Task: estimate the r²SCAN result for CoCu14Ga (Amm2).
Answer: electron occupation of the 3d subshell per cobalt atom 7.9, occupied Co 3d band center relative to the Fermi level -2.11 eV, electron occupation of the 3d subshell per copper atom 9.8, occupied Cu 3d band center relative to the Fermi level -3.05 eV, electron occupation of the 4s subshell per gallium atom 1.4 and occupied Ga 4s band center relative to the Fermi level -7.31 eV

Task: estimate the r²SCAN result for La2Ag2In3 (C2/m).
Answer: electron occupation of the 5d subshell per lanthanum atom 2.2, occupied La 5d band center relative to the Fermi level -1.73 eV, electron occupation of the 4f subshell per lanthanum atom 0.1, occupied La 4f band center relative to the Fermi level -1.37 eV, electron occupation of the 4d subshell per silver atom 9.7 and occupied Ag 4d band center relative to the Fermi level -5.13 eV

Q: What does r²SCAN give for YHfCu10 (Pmmm)?
A: The electron occupation of the 4d subshell per yttrium atom is 2.3, the occupied Y 4d band center relative to the Fermi level is -2.82 eV, the electron occupation of the 5d subshell per hafnium atom is 3.1, the occupied Hf 5d band center relative to the Fermi level is -2.66 eV, the electron occupation of the 3d subshell per copper atom is 9.7 and the occupied Cu 3d band center relative to the Fermi level is -3.30 eV.

Task: estimate the r²SCAN result for Tm2MgGe2 (P4/mbm).
Answer: electron occupation of the 5d subshell per thulium atom 2.3, occupied Tm 5d band center relative to the Fermi level -2.33 eV, electron occupation of the 4s subshell per germanium atom 1.3, occupied Ge 4s band center relative to the Fermi level -8.99 eV, electron occupation of the 4p subshell per germanium atom 3.3 and occupied Ge 4p band center relative to the Fermi level -2.86 eV

Q: What does r²SCAN give for KHSiO3 (Cmce)?
A: The electron occupation of the 2p subshell per oxygen atom is 5.2 and the centroid of the occupied O 2p PDOS (E_VBM = 0) is -2.33 eV.

Q: What does r²SCAN give for AgIn4Ga5 (C2)?
A: The electron occupation of the 4d subshell per silver atom is 9.7, the occupied Ag 4d band center relative to the Fermi level is -5.51 eV, the electron occupation of the 5s subshell per indium atom is 1.2, the occupied In 5s band center relative to the Fermi level is -4.83 eV, the electron occupation of the 5p subshell per indium atom is 1.7 and the occupied In 5p band center relative to the Fermi level is -3.78 eV.

Task: estimate the r2SCAN+rVV10 result for LaCuI (P-3m1).
Answer: electron occupation of the 5d subshell per lanthanum atom 2.1, occupied La 5d band center relative to the Fermi level -2.56 eV, electron occupation of the 4f subshell per lanthanum atom 0.2, occupied La 4f band center relative to the Fermi level -2.25 eV, electron occupation of the 3d subshell per copper atom 9.7 and occupied Cu 3d band center relative to the Fermi level -3.27 eV

Q: What does r²SCAN give for Pr4NS3Cl3 (P63mc)?
A: The electron occupation of the 5d subshell per praseodymium atom is 1.6, the centroid of the occupied Pr 5d PDOS (E_VBM = 0) is -2.59 eV, the electron occupation of the 2p subshell per nitrogen atom is 4.0, the centroid of the occupied N 2p PDOS (E_VBM = 0) is -0.94 eV, the electron occupation of the 3p subshell per sulfur atom is 4.8 and the centroid of the occupied S 3p PDOS (E_VBM = 0) is -1.36 eV.